{"compound": "Rh2Te3", "space_group": "R-3c", "method": "PBEsol, quasi-harmonic to first order", "average linear thermal expansion coefficient from 300 to 1000 K calculated with PBEsol [×10⁻⁶ K⁻¹]": 7.4, "average linear thermal expansion coefficient at room temperature (PBEsol) [×10⁻⁶ K⁻¹]": 7.0, "mode-averaged Grüneisen parameter at room temperature calculated with the PBEsol functional": 1.28}
{"compound": "HoAs", "space_group": "Fm-3m", "method": "PBEsol, quasi-harmonic to first order", "average linear thermal expansion coefficient from 300 to 1000 K calculated with PBEsol [×10⁻⁶ K⁻¹]": 10.0, "average linear thermal expansion coefficient at room temperature (PBEsol) [×10⁻⁶ K⁻¹]": 9.8, "mode-averaged Grüneisen parameter at room temperature calculated with the PBEsol functional": 1.44}
{"compound": "L21 ErAg2In", "method": "PBEsol, quasi-harmonic to first order", "average linear thermal expansion coefficient from 300 to 1000 K calculated with PBEsol [×10⁻⁶ K⁻¹]": 16.7, "average linear thermal expansion coefficient at room temperature (PBEsol) [×10⁻⁶ K⁻¹]": 16.4, "mode-averaged Grüneisen parameter at room temperature calculated with the PBEsol functional": 2.21, "PBEsol thermal pressure coefficient at room temperature [MPa/K]": 4.53}
{"compound": "La4Rh3", "space_group": "I-43d", "method": "PBEsol, quasi-harmonic to first order", "average linear thermal expansion coefficient from 300 to 1000 K calculated with PBEsol [×10⁻⁶ K⁻¹]": 12.3, "average linear thermal expansion coefficient at room temperature (PBEsol) [×10⁻⁶ K⁻¹]": 12.1, "mode-averaged Grüneisen parameter at room temperature calculated with the PBEsol functional": 1.44, "PBEsol thermal pressure coefficient at room temperature [MPa/K]": 2.41}
{"compound": "epsilon-FeSi-type nickel monosilicide", "observed": "NiSi (Pnma): linear thermal expansion coefficient 12 10⁻⁶/K (approximate average for polycrystalline thin film)", "method": "PBEsol, quasi-harmonic to first order", "average linear thermal expansion coefficient from 300 to 1000 K calculated with PBEsol [×10⁻⁶ K⁻¹]": 13.8, "average linear thermal expansion coefficient at room temperature (PBEsol) [×10⁻⁶ K⁻¹]": 12.7, "mode-averaged Grüneisen parameter at room temperature calculated with the PBEsol functional": 2.22}
{"compound": "B1 neodymium phosphide", "method": "PBEsol, quasi-harmonic to first order", "average linear thermal expansion coefficient from 300 to 1000 K calculated with PBEsol [×10⁻⁶ K⁻¹]": 9.4, "average linear thermal expansion coefficient at room temperature (PBEsol) [×10⁻⁶ K⁻¹]": 8.9, "mode-averaged Grüneisen parameter at room temperature calculated with the PBEsol functional": 1.42}
{"compound": "TaPdPt2", "space_group": "P21/m", "method": "PBEsol, quasi-harmonic to first order", "average linear thermal expansion coefficient from 300 to 1000 K calculated with PBEsol [×10⁻⁶ K⁻¹]": 7.9, "average linear thermal expansion coefficient at room temperature (PBEsol) [×10⁻⁶ K⁻¹]": 7.7, "mode-averaged Grüneisen parameter at room temperature calculated with the PBEsol functional": 2.39, "PBEsol thermal pressure coefficient at room temperature [MPa/K]": 6.31}